DFT-r2SCAN gives CaCu$_2$Se$_4$Si in I$\bar{4}$2m a volume of the unit cell (Z = 2) of 369.4 Å³ and a volume per atom of 23.09 Å³.